DFT results

[r²SCAN+rVV10] KSb₂F₇ (P2₁/c): calculated energy gap = 4.64 eV
[HSE06 + spin-orbit coupling] YSiF₇ (P2₁), free carriers (electrons) (remark: The electrons are so heavy that they may hop rather than move in bands, which the calculation assumes): maximum power factor divided by relaxation time at room temperature = 7.8 ×10¹⁰ W/(m K² s), maximum power factor divided by relaxation time at 600 K = 9.4 ×10¹⁰ W/(m K² s), maximum power factor divided by relaxation time at 900 K = 8.3 ×10¹⁰ W/(m K² s)
[r2SCAN] Zr₂CuSb (P2₁/m): electric field gradient Vzz at Cu = -2.61 ×10²¹ V/m², EFG asymmetry parameter η at the Cu site = 0.69, Cu NQCC (absolute value) = 13.9 MHz, highest zero-field quadrupole resonance frequency of the Cu nuclei = 7.46 MHz, electric field gradient Vzz at Sb = -2.80 ×10²¹ V/m², EFG asymmetry parameter η at the Sb site = 0.31
[r²SCAN+U] TlCr2OsO8 (Cmmm): ωp = 1.14 eV, rms electron group velocity at EF = 1.33 ×10⁵ m/s, ρ·λ = 55.7 ×10⁻¹⁶ Ω m², smallest principal plasma frequency = 0.85 eV, ωp,max = 1.28 eV, figure of merit ρλ along the optimal transport axis = 45.7 ×10⁻¹⁶ Ω m²
[rVV10] ordered BeTe₀.₂₅S₀.₇₅ (Pm): V/N = 18.2 Å³/atom
[the study of a defect (r²SCAN, along one configuration coordinate)] SiO2 (Cm), Al on Si's site: full width at half-maximum (FWHM) of the defect-related PL band at room temperature = 0.90 eV, HR factor of the defect = 16.7
[r2SCAN] Ba₃ZrIr₂O₉ (P6₃/mmc): electric field gradient Vzz at Zr = 1.71 ×10²¹ V/m², EFG asymmetry parameter η at the Zr site = 0.00, Zr NQCC (absolute value) = 7.28 MHz, highest zero-field quadrupole resonance frequency of the Zr nuclei = 2.18 MHz
[r2SCAN] TiVMnN (I4mm): mean-field ordering temperature = 2880 K, Weiss constant θ = -2600 K
[HSE06] CuMgSi₄O₁₀ (P4/ncc): calculated Eg^dir = 5.02 eV
[r²SCAN with HSE06 band edges] CuNb₃O₈ (P2₁/c), Mg_Cu (remark: further charges may be stable): (0/+) level relative to the valence band maximum = 1.51 eV, (0/+) level's depth below the conduction band minimum = 0.26 eV
[r²SCAN+U] Na3Mn3GeO8 (C2/m): magnetization = 0.28 T
[r2SCAN] D8m W₅Si₃, Ag as a dilute alloying solute (remark: it replaces W): enthalpy of dissolution per solute atom at saturation = 1.99 eV, solute misfit volume = 2.8 Å³ per solute atom
[r2SCAN] Sr2GeO4 (Ama2): calculated largest energy gap near the Fermi level = 3.969 eV, calculated energy gap between occupied and unoccupied states = 3.969 eV
[r2SCAN] ScPt₆Sb (P4/mmm): interband contribution to ε2 at 0.5 eV = 23, interband contribution to ε2 at 0.75 eV = 32, interband contribution to ε2 at 1 eV = 34, interband contribution to ε2 at 1.25 eV = 33, interband contribution to ε2 at 1.5 eV = 32, interband contribution to ε2 at 2 eV = 31
[r2SCAN] Yb₃Ga₈ (Immm): calculated energy gap including spin-orbit interaction = 0.00 eV
[r2SCAN] Ca3MgAu2 (Immm): C44 = 18.7 GPa, C55 = 20.4 GPa, C66 = 28.4 GPa
[r2SCAN] BaTi2O5 (Pnma), self-trapped hole: energy gain upon self-trapping = 0.64 eV, level energy relative to the VBM (E − E_VBM) = 2.02 eV, structural distortion energy ΔE_dist = 1.38 eV
[HSE06] CsTl₂F₇ (Cmmm): calculated Eg^dir = 4.03 eV, calculated energy gap including spin-orbit interaction = 3.85 eV, calculated minimum vertical band gap in the presence of SOC = 4.04 eV
[r²SCAN shifted to the HSE06 gap] ScWN₃ (P2₁/m): calculated blueshift of the absorption onset from the bandgap = 0.12 eV, absorption threshold for vertical transitions at α = 10 μm⁻¹ = 2.80 eV, direct absorption coefficient at 589 nm = 0.23 per μm, ideal solar cell efficiency η (thickness L = 0.5 μm, direct absorption) = 16.7 %
[r2SCAN] Ca5Ge2P6 (Pbam), at 600 K: median phonon MFP for thermal transport = 9.1 nm, median group velocity vg of the heat carriers = 2.9 km/s, τ_median of heat-conducting phonons = 3.1 ps
[HISS] CaMnRuSi₂ (I4̄m2), collinear up-up-down state: N(E) within ~0.4 eV of EF = 0.311 states/eV per atom, DOS spin polarization near EF = 0.10 %, largest local magnetic moment (spin contribution) = 3.803 Bohr magnetons
[r2SCAN] Cs₂Zn₂AsP (P6̄m2), 1/1 superlattice: directionally averaged hole effective mass (harmonic mean) = 0.174 mₑ, G_VRH = 24.82 GPa, Hill Young's modulus EH = 60.63 GPa, maximum phonon frequency at Γ (simulation cell) = 280.8 cm^-1, Voigt-Reuss-Hill Poisson ratio ν_VRH = 0.221, polycrystalline longitudinal elastic wave velocity vl = 3.834 km/s
[r2SCAN] SrRhC2 (P41): absorptive part ε2 of the interband dielectric function averaged from 800 to 2500 nm = 15
[r²SCAN+U] MgGe4V2O12 (P1): germanium 4s occupation number per atom = 0.5, germanium 4s band centre (filled states only, valence band top at zero) = -9.11 eV, germanium 4p occupation number per atom = 1.0, germanium 4p band centre (filled states only, valence band top at zero) = -5.98 eV, vanadium 3d occupation number per atom = 3.1, vanadium 3d band centre (filled states only, valence band top at zero) = -2.18 eV